With r2SCAN, we obtain for IrAg2Ga8 in C2/m a width of hyperbolic range of 0.00 eV and a mean interband ε2 from 800 to 2500 nm of 45.

Calculations on ZrVMo in P3m1 (on the lattice of ZrNbMo) with r2SCAN yield a lowest optical phonon at the zone centre (negative if imaginary) of 128.4 cm⁻¹.